Compound  Space group  Case  Method  Result
IrO6Sr4  R-3c, no. 167  O 1s XPS peak, reference: IrO2, in space group 136  DFT-r2SCAN  core-level shift in the initial-state approximation -1.92 eV
LiNbO3-type FeO3Sc  -  -  r²SCAN+U and HSE06  static relative permittivity 20.3